Computed values

HSE06 gives P_Si in SiSe₂ (silicon(IV) selenide) in I-42d, No. 122 a (1+/0) donor level above the valence band of 1.88 eV, a (1+/0) donor level below the conduction band of 1.39 eV, a (0/1-) acceptor level above the valence band of 1.95 eV and a (0/1-) acceptor level below the conduction band of 1.33 eV.
r2SCAN predicts that La₂Hf₂O₇ (LHO) in Cmc2₁, No. 36 has a bulk modulus (K) of 106 GPa.